At the LDA level, Ti2AuC (P4/nmm) shows a magnetic moment of 0.00 μB/formula unit.
According to B3PW91, NdLa3Te4Cl4 (Fmm2) (remark: another spin order may be lower) has a net magnetic moment of 3.0 μB per formula unit.
According to PW91, D022 Pd3V (I4/mmm) has a total magnetization of 0.50 μB per formula unit.
According to PBEsol, Mn2TaTi (Fm-3m) (remark: the magnetic order is undecided) has a net magnetic moment of 0.22 μB per formula unit.
At the r2SCAN level, half-Heusler NiZrSb shows a net moment per formula unit of 0.00 μB.
At the r2SCAN level, CdAl4As4Se (R3m) shows a total magnetic moment per formula unit of 0.00 μB.
At the HSE06 level, SrCaMn4P4 (Cmmm) (remark: another spin order may be lower) shows a total magnetic moment per formula unit of 19.25 μB.
According to HSE06, WCo4Al (P-3m1) (remark: another spin order may be lower) has a net moment of 8.08 μB/formula unit.
According to PBEsol, Rh2CuO4 (Fd-3m) has a total spin moment of 0.78 μB/formula unit.
At the PBEsol level, TmH3 (P63/mmc) (remark: another spin order may be lower) shows a total spin moment of 1.72 μB per formula unit.
At the r2SCAN level, Ni4ScP2 (P42/mnm) shows a net moment per formula unit of 0.00 μB.
According to AM05, FeTiN (P4/nmm) (remark: other calculations of this phase find no net moment) has a magnetic moment of 2.26 μB per formula unit.